First-principles data

formula	symmetry	method	remark	result
NiFeHTeO6	P2_1	r²SCAN+U	-	unit cell volume 200.2 Å³; number of atoms in the cell 20
Ni3Au3Ga2	Pmmm	SOGGA11	-	unit cell volume 116.9 Å³; number of formula units Z 1; volume per atom 14.61 Å³
MgPbBeSnTe4	P2/m	PET-MAD-S 1.6 (machine-learned potential)	-	unit cell volume (8 atoms) 223.4 Å³
TiBF	Cmcm	r²SCAN+rVV10	-	unit cell volume (12 atoms) 130.9 Å³
Hf2PdPt3Au2	C222	PET-OMAD-S (machine-learned potential)	-	unit cell volume (Z = 2) 260.9 Å³
La2NiP2	P6_3/mmc	DFT (r2SCAN)	-	unit cell volume (10 atoms) 224.8 Å³; volume per atom 22.48 Å³
ZrSnGe2O8	Imm2	DFT (r2SCAN)	-	unit cell volume 262.4 Å³; number of atoms in the cell 24
TiRuFe2	P4/mmm	DFT (PBEsol)	not the ground state	unit cell volume (4 atoms) 50.05 Å³
InSc3N4	R3m	DFT (r2SCAN)	-	unit cell volume (hexagonal axes) 355.7 Å³; number of formula units Z 3
Ti6O11	Amm2	r²SCAN+U	-	unit cell volume 409.7 Å³; number of atoms in the cell 34
SrMn2F10	Pc	PBE+U	-	unit cell volume 427.4 Å³; number of atoms in the cell 26
SrLaGaO4	I4mm	DFT (PBEsol)	-	unit cell volume 184.3 Å³; number of formula units Z 2; volume per atom 13.16 Å³